First-principles data

Q: What does r2SCAN+D4 give for orthorhombic HfGeTe4 (Cmc2_1, no. 36)?
A: The unit cell volume (Z = 4) is 722.4 Å³.

Task: estimate the r²SCAN result for trigonal WCr3Al2C2 (P3m1, no. 156).
Answer: unit cell volume 92.18 Å³ and number of atoms in the cell 8